Simulation summary

At the r²SCAN level, hexagonal ThAl3(10-10) surface in P6_3/mmc (terminated by Th over Al) shows a surface energy γ of 1.26 J m-2.
At the r2SCAN+rVV10 level, P6/mmm SrAg5(0001) on Pm-3m CoAl(110) shows a work of separation (WoS) of 2.41 J m-2, a shortest interatomic distance across the interface of 2.53 Å and a work function of the film minus that of the substrate of -0.813 eV.
According to AM05, indium replacing aluminum in rhombohedral Ca2PdAl3 in R-3m (1 of 12 replaced) has a N(E) within ~0.4 eV of E_F of 0.490 states/eV per atom.
According to r²SCAN, monoclinic Rb2PaOs3O12 in C2 has an Os–O nearest-neighbor distance of 1.88 Å, a Pa–O nearest-neighbor distance of 2.15 Å and a Rb–O nearest-neighbor distance of 3.14 Å.
At the r²SCAN level, triclinic Ba2La2Si4O13 in P-1 shows a 5p orbital population per Ba atom (occupied states) of 5.9, a normalized first moment of the occupied Ba 5p projected density of states about the VBM of -10.37 eV, a 5d orbital population per La atom (occupied states) of 1.1, a normalized first moment of the occupied La 5d projected density of states about the VBM of -2.46 eV, a 4f orbital population per La atom (occupied states) of 0.2 and a normalized first moment of the occupied La 4f projected density of states about the VBM of -1.48 eV.
At the r²SCAN level, the (101) surface of Cu2BeGeSe4 in I-42m (ending in half a plane of Be over Se) shows an average surface stress (f_xx + f_yy)/2 (positive in tension) of -0.6 N/m.
According to r2SCAN with HSE06 band edges, chromium replacing zinc in wurtzite-derived zinc silicon nitride (remark: further charges may be stable) has a FWHM at 300 K of the luminescence from hole capture by a centre of charge 0 of 0.54 eV.
According to r²SCAN, monoclinic La6Co3Cu in P2_1/m has a (ρλ)_max (worst transport axis) of 78.0 ×10⁻¹⁶ Ω m².
At the r²SCAN level, Ho and Re on each other's sites in Ho3ReB7 in Cmcm (charge: 0) shows an energy required to interchange two atoms on nearby lattice sites of 5.10 eV.
At the rVV10 level, HfZrSnS6 in Cm shows a lowest zone-center optical phonon frequency (negative if imaginary) of 47.89 1/cm.
According to r2SCAN+rVV10, triclinic C28H16N4O2S2 in P-1 has a 2p orbital population per C atom (occupied states) of 2.7, a normalized first moment of the occupied C 2p projected density of states about the VBM of -5.49 eV, a 1s orbital population per H atom (occupied states) of 0.7, a normalized first moment of the occupied H 1s projected density of states about the VBM of -6.03 eV, a 2p orbital population per O atom (occupied states) of 4.1 and a normalized first moment of the occupied O 2p projected density of states about the VBM of -4.81 eV.
According to PET-OMat-S (machine-learned potential), orthorhombic Ba2Cd6BiSb in Amm2 has a lowest zone-center optical phonon frequency (negative if imaginary) of 30.17 1/cm.
At the r2SCAN+rVV10 level, orthorhombic La4As3S in Cmmm shows a (ρλ)_max (worst transport axis) of 31.2 ×10⁻¹⁶ Ω m².
According to HSE, Cu3VS4 in P-43m has a formation energy of -0.72 eV/atom.
At the r²SCAN level, orthorhombic HgZn(AsO4)(OH) in Pnma shows a bulk-to-shear modulus ratio of 2.15, a v_l of 4.27 km s⁻¹, a shear wave velocity of 2.29 km s⁻¹, an average elastic wave velocity v_m of 2.56 km s⁻¹, a characteristic Debye temperature Θ of 336 K and a minimum lattice thermal conductivity of 0.96 W m⁻¹ K⁻¹.
At the PET-OMat-S (machine-learned potential) level, ZnSiAs2 in R3m shows a lowest zone-center optical phonon frequency (negative if imaginary) of 59.91 1/cm.